## Zr8N7 [C2/m], (110) surface, ending in N over 2 Zr
DFT (r2SCAN) results
E_vac − EF: 3.4 eV